Task: estimate the r²SCAN result for VAu$_{8}$ in No. 139.
Answer: energy above the convex hull 40 meV/atom, E$_{coh}$ 3.58 eV/atom, DOS at E$_{F}$ 0.50 per eV per atom, bare electronic specific heat coefficient γ 10.71 mJ/(mol K²), density 17.28 g cm⁻³ and formation energy with SOC -0.025 eV/atom

Task: estimate the PBEsol+DMFT result for a RhPtPd$_{2}$Ga$_{2}$(110) slab in No. 26 (3.6 Å slab).
Answer: electronic specific heat coefficient C$_{el}$/T 13.902 mJ/(mol K²)

Q: What does r²SCAN give for EuIrSi$_{3}$ in No. 107?
A: The heat capacity at constant pressure (T = 300 K) is 116.0 J/(mol K), the specific heat capacity at room temperature is 0.271 J/(g K) and the electronic specific heat C$_{el}$ is 2.0 J/(mol K).

Task: estimate the r²SCAN result for LaZn$_{2}$As$_{2}$ in No. 164.
Answer: energy above the convex hull 71 meV/atom, E$_{coh}$ 3.33 eV/atom, DOS at E$_{F}$ 0.34 per eV per atom, bare electronic specific heat coefficient γ 3.95 mJ/(mol K²) and density 6.33 g cm⁻³

Task: estimate the PBEsol+DMFT result for δ-Ni$_{5}$Ga$_{3}$.
Answer: electronic specific heat coefficient C$_{el}$/T 13.464 mJ/(mol K²)

Q: What does r²SCAN, harmonic, at constant volume give for ordered W$_{0.25}$Mo$_{0.75}$N$_{2}$ in No. 187?
A: The harmonic vibrational heat capacity at 298 K calculated with r2SCAN is 44.4 J/(mol K).

Task: estimate the r²SCAN result for La4CoCd in F-43m.
Answer: energy above the convex hull 5 meV/atom, E$_{coh}$ 3.74 eV/atom, DOS at E$_{F}$ 0.79 per eV per atom, bare electronic specific heat coefficient γ 11.22 mJ/(mol K²) and density 6.94 g cm⁻³

Task: estimate the r²SCAN result for GdMo$_{4}$C$_{4}$ in No. 87.
Answer: energy above the convex hull 0.0 meV/atom, E$_{coh}$ 6.59 eV/atom, DOS at E$_{F}$ 0.51 per eV per atom, bare electronic specific heat coefficient γ 10.89 mJ/(mol K²) and density 8.53 g cm⁻³